DFT results

[RPBE] wurtzite CdS [P63mc] (remark: the highest polar mode's): TO phonon frequency at Γ = 205 cm⁻¹ [expt.: zone-centre TO phonon = 29 meV (wurtzite, 298 K)]
[BEEF-vdW] diamond (carbon): TO phonon frequency at Γ = 1299 cm⁻¹, LO phonon frequency at Γ = 1299 cm⁻¹ [expt.: zone-centre TO phonon = 1331 cm⁻¹ (diamond, Raman), zone-centre LO phonon = 1333 cm⁻¹ (diamond, 300 K)]